a photodiode's simulation (drift-diffusion, with HSE06's gap and carriers and r²SCAN+rVV10's spectrum) gives Cd4SnGe2SiAs8 in P-4 (wavelength: 850, thickness: 800, diameter: 10, bias: 2.8, gap: HSE06, bands: hse06) a photodetector bandwidth of 93.46 GHz, a QE at 850 nm of 96 %, a bandwidth-efficiency product (BEP) of 89.95 GHz and a photocurrent density at saturation of 32736.0 A/cm².

r2SCAN gives RhPt₁₂Ga₃ in P4/mmm, No. 123 a principal EFG component V_zz at the Rh site of 2.25 ×10²¹ V/m² and an EFG asymmetry parameter η at the Rh site of 0.00.

HSE06 gives HfAu₄Ag in C2/m, No. 12 (remark: doubtful: it includes the strain energy of another functional's geometry) a ΔH_f of -0.28 eV per atom.

PBEsol gives As substituting for Si (10-fold site) in Co2AuSi4 in R-3m (1 in 16) a substitutional energy of 0.76 eV.

r2SCAN predicts that germanium(II) oxide (GeO) in P2₁2₁2₁, No. 19 (at T = 300 K) has a cutoff frequency for 50% of the phonon heat transport in 100 nm grains of 55 cm^-1 and a cutoff frequency for 90% of the phonon heat transport in 100 nm grains of 183 cm^-1.

HSE06 predicts that Cd3Zn2Te5 in R3m (+3% uniaxial strain along [11-20], other dimensions held) has a lowest zone-center optical phonon frequency (negative if imaginary) of 24.32 cm^-1.

r2SCAN predicts that Zr6IrN4 in Cmcm has a mean Bader charge on zirconium atoms of 1.74 e, a mean Bader charge on iridium atoms of -2.60 e and a mean Bader charge on nitrogen atoms of -1.96 e.

SCAN+rVV10 gives Sn₂TiSe₄Te₂ in C2/m, No. 12 a near-Fermi-level density of states (DOS, window half-width ≈ 0.2 eV) of 0.305 states/eV per atom.

r²SCAN+rVV10 gives a neutral vacant As site in LaIrSi-type BaPtAs (at the As-rich extreme) an unrelaxed defect formation energy of 3.55 eV and a ΔM_net of 0.0 Bohr magnetons.

r²SCAN+U predicts that Ba₆La₂Fe₄O₁₅ in Cc, No. 9 has an electron effective mass m_n* (density of states) of 5.3 m_0, an electron effective density of states (Nc) at 300 K of 3.1e+20 cm⁻³, an energy difference from the first conduction band to the next with the same spin of 0.00 eV, an energy offset to the CBM of the other spin channel of 0.09 eV, a hole effective mass m_p* of 14 m_0 and a hole DOS effective mass of 5.4 m_0.

r²SCAN+rVV10 predicts that tetragonal Ca₂ZnN₂(001) deposited on tetragonal Ba₂ZrO₄(001) has an ideal work of separation (W_sep) of 1.16 J m⁻², a shortest nearest-neighbor distance across the interface of 2.23 angstrom and a dipole-induced potential shift at the interface of 0.379 eV.

r2SCAN predicts that YCu₃Zn₂ in P6/mmm, No. 191 has a ħω_p (intraband, unscreened) of 5.96 eV, a minimum unscreened plasma energy over polarizations of 5.15 eV, a lowest plasmon excitation energy of 12.38 eV, a quasi-static Q_LSPR (−ε_1/ε_2) at 633 nm of 1.6, an absorptance averaged over the solar spectrum in the opaque limit of 27 % and a VLT (10 nm film) of 47 %.

r²SCANh gives aluminum perrhenate (AlRe₃O₁₂) in R3, No. 146 a calculated min. direct gap of 5.50 eV, a theoretical density of 4.68 g/cm^3 and an energy above the convex hull of competing phases of 8 meV atom⁻¹.

r²SCAN+rVV10 gives Ba₅Bi₅Sb₂ in C2/m, No. 12 a principal EFG component V_zz at the Sb site of -44.5 ×10²¹ V/m², an EFG asymmetry parameter η at the Sb site of 0.54, a magnitude of the Sb quadrupole coupling constant of 584 MHz and a highest Sb NQR frequency of 167 MHz.

r²SCAN+rVV10 gives La₆Bi₃As₂Se in C2/m, No. 12 a first-neighbor distance r(La–As) of 3.08 angstrom, a first-neighbor distance r(La–Se) of 3.15 angstrom and a first-neighbor distance r(La–Bi) of 3.24 angstrom.

r²SCAN+rVV10 shifted to the HSE06 gap gives RbMnBi in P4/nmm, No. 129 a n_⊥c (λ = 589 nm) of 4.00 and a refractive index n in the crystallographic c direction at λ = 589 nm of 3.51.

r²SCAN+U predicts that the (110) surface of Co₄B₆O₁₃ in I4̄3m, No. 217 (top layer half a plane of B, then 2 O) has a position of filled surface states above the valence band edge of 0.41 eV, an empty surface state depth below E_C of 0.23 eV and a scalar surface stress ½ Tr f (positive if tensile) of -0.8 N/m.

r2SCAN predicts that Ti4Rh2In5 in P2/m has a principal EFG component V_zz at the Rh site of 8.91 ×10²¹ V/m² and an EFG asymmetry parameter η at the Rh site of 0.38.

r²SCAN+rVV10 shifted to the HSE06 gap gives C₁₃H₁₃NO₂S in P1̄, No. 2 a lowest photon energy with direct absorption coefficient α_dir ≥ 1 μm⁻¹ of 3.61 eV, a calculated absorption onset relative to the band gap of 0.00 eV, a lowest photon energy with direct absorption coefficient α_dir ≥ 10 μm⁻¹ of 3.63 eV, a direct optical absorption coefficient α at λ = 589 nm of 0.00 per μm and an ideal solar conversion efficiency of a 0.5 micron thick PV cell without phonon-assisted absorption of 0.9 %.

r2SCAN gives Pd2Te in I4/mmm a ρλ along the worst axis of 9.48 ×10⁻¹⁶ Ω m².

HSE06 gives ordered Ta₁.₅Nb₀.₅Co in Fmm2, No. 42 a near-Fermi-level density of states (DOS, window half-width ≈ 0.2 eV) of 0.606 states/eV per atom, a G_VRH of 63.48 GPa, a Young's modulus E in the Hill approximation of 174.7 GPa, a VRH Poisson's ratio of 0.376, a longitudinal wave velocity of the polycrystalline aggregate of 4.824 km s⁻¹ and a v_t (polycrystal) of 2.153 km s⁻¹.

r2SCAN gives Mn₂Rh₉Zn in P4/mmm, No. 123 an average atomic basin volume of manganese from Bader analysis of 9.7 Å3, an average atomic basin volume of rhodium from Bader analysis of 14.9 Å3 and an average atomic basin volume of zinc from Bader analysis of 10.3 Å3.

HSE06 predicts that B on a lattice site in carbon (C) in Fd3̄m, No. 227 has a total magnetization for charge state q = -1 of 0 Bohr magnetons.

r2SCAN predicts that Zr₂Cu₇ in C2/m, No. 12 has an electronic DOS at the Fermi energy of 0.64 per eV per atom.